According to DFT (r2SCAN), HfMnRhPt in I-4m2, No. 119 has an EFG asymmetry (Hf) of 0.00, a principal EFG component Vzz at the Mn site of 1.52 ×10²¹ V/m² and an EFG asymmetry (Mn) of 0.00.
At the DFT (r2SCAN) level, LaYNb in P4/nmm, No. 129 shows an EFG asymmetry (Y) of 0.00, a principal EFG component Vzz at the Nb site of 9.80 ×10²¹ V/m², an EFG asymmetry (Nb) of 0.00 and a magnitude of CQ(Nb) of 75.8 MHz.
At the DFT (r2SCAN) level, cubic spinel CdIn2O4 shows an EFG asymmetry (O) of 0.00, a magnitude of CQ(O) of 0.879 MHz and a frequency of the uppermost O NQR line of 0.264 MHz.
At the DFT (r2SCAN) level, CrPt9In2 in P4/mmm, No. 123 shows an EFG asymmetry (Cr) of 0.00, a principal EFG component Vzz at the In site of 0.81 ×10²¹ V/m² and an EFG asymmetry (In) of 0.00.